Computed values

Mo2 Se6 W1 in Cmcm, #63 / r2SCAN / conventional cell volume: 782.3 Å³ / number of formula units Z: 4